DFT results

1. La2Zr2O7 in Fd-3m, La on Zr's site: r2SCAN with HSE06 band edges N$_{unpaired}$ (q = +2) 1, N$_{unpaired}$ (q = +1) 0.00, N$_{unpaired}$ (q = 0) 1, N$_{unpaired}$ (q = -1) 0.00, N$_{unpaired}$ (q = -2) 1
2. (001)-oriented UNd$_2$S$_5$ surface in Pnma, top layer S, then 3 S, from the bulk band edges: DFT (r2SCAN) (remark: 4f levels left out) conduction band minimum below the vacuum level 4.90 eV
3. Ni4Mg3In5 in P-43m: DFT (PBEsol) volume per atom 18.8 A^3/atom
4. MoWZr$_2$C$_4$ in P2/m, neutral vacancy on the C sublattice (VC) (next to 1 Mo, 2 W and 3 Zr), 32-atom cell: DFT (r2SCAN) average outward relaxation of the first-neighbor shell around the defect 0.103 Å, maximum host-atom displacement 0.153 Å